DFT results

MgZr5Al3 (P63/mcm) | r²SCAN | lowest energy change on exchanging the positions of two dissimilar atoms: 0.85 eV
iridarsenite (IrAs2), elements: metals | r²SCAN | lowest energy change on exchanging the positions of two dissimilar atoms: 5.14 eV
Zr4Co7Sn4 (P-43m), elements: metals | r²SCAN (remark: another defect is cheaper) | lowest energy change on exchanging the positions of two dissimilar atoms: 2.98 eV
YAl2 (P63/mmc) | r²SCAN | lowest energy change on exchanging the positions of two dissimilar atoms: 3.31 eV
YPtBi (F-43m) | r2SCAN+rVV10 (remark: another defect is cheaper) | lowest energy change on exchanging the positions of two dissimilar atoms: 4.49 eV
Ra2InSb2F (P-4m2) | r2SCAN+rVV10 | lowest energy change on exchanging the positions of two dissimilar atoms: 2.31 eV
Sr3Hg3Bi4 (I-43d) | r2SCAN+rVV10 | lowest energy change on exchanging the positions of two dissimilar atoms: 0.89 eV